Calculated properties

formula  symmetry  theory  direct absorption onset at α = 1 μm⁻¹ [eV]  calculated excess of the optical onset over the energy gap [eV]  direct absorption onset at α = 10 μm⁻¹ [eV]  α_direct at λ = 589 nm [per μm]  ideal PCE at 0.5 μm absorber thickness (direct transitions only) [%]
triclinic C10H15Br2N3Zn  P-1, #2  r2SCAN+rVV10 shifted to the HSE06 gap  3.67  0.09  3.95  0.00  0.6
Pb(IO3)2  Pbcn  r2SCAN+rVV10 shifted to the HSE06 gap  4.11  0.32  4.54  0.00  0.0
monoclinic Gd2BaSi3O10  P21/m, #11  r2SCAN shifted to the HSE06 gap  6.63  0.09  7.81  0.00  0.0
Bi2Cu5B4O14  P-1  r2SCAN shifted to the HSE06 gap  3.69  0.04  3.83  0.00  0.6
monoclinic C6H2Cl4  P21/c, #14  r2SCAN+rVV10 shifted to the HSE06 gap  4.70  0.22  4.73  0.00  0.0
rhombohedral AcKSeS  R3m, #160  r2SCAN+rVV10 shifted to the HSE06 gap  3.68  0.24  3.83  0.00  0.6
K14In4O13  P21/c  r2SCAN shifted to the HSE06 gap  3.40  0.10  3.96  0.00  1.8
trigonal HgAc2O2S2  P-3m1, #164  r2SCAN+rVV10 shifted to the HSE06 gap  3.48  0.60  4.55  0.00  1.6
monoclinic Zr6Rb2O13  C2/m, #12  r2SCAN shifted to the HSE06 gap  6.09  0.04  6.38  0.00  0.0
orthorhombic HgK2CsCl5  Immm, #71  r2SCAN+rVV10 shifted to the HSE06 gap  4.02  0.81  4.69  0.00  0.0
monoclinic CrAl2Li2SbO8  Cm, #8  r2SCAN+U shifted to the HSE06 gap  4.77  0.46  6.07  0.00  0.0
triclinic NpCl2F2  P-1, #2  r2SCAN+rVV10 shifted to the HSE06 gap  3.35  0.05  4.68  0.00  1.3
trigonal Mn2AgK3Br8  P-3m1, #164  r2SCAN+U+rVV10 shifted to the HSE06 gap  4.29  0.62  5.00  0.00  0.0
orthorhombic Cd3PCl3  Pnma, #62  r2SCAN+rVV10 shifted to the HSE06 gap  3.18  0.34  4.05  0.00  2.9
monoclinic Ni2UO10P2  C2/m, #12  r2SCAN+U shifted to the HSE06 gap  3.63  0.28  4.29  0.00  0.7
C11H12Cl3NO3  P-1  r2SCAN+rVV10 shifted to the HSE06 gap  4.96  0.09  5.84  0.00  0.0